HfSnGe2O8 (C222) by MACE-MPA-0 (machine-learned potential) => conventional cell volume (24 atoms) 303.1 Å³, volume per atom 12.63 Å³
triclinic Ga₇Ta₈ReF₄₈ (P1) by r2SCAN => unit cell volume (Z = 1) 1023 Å³
trigonal Mg₂Ga₂S₅ (P3̄m1) by r2SCAN+rVV10 => unit cell volume (9 atoms) 179.5 Å³
monoclinic HfZr₂PtSe₈ (P2/m) by rev-vdW-DF2 => volume of the conventional unit cell (Z = 1) 285.6 Å³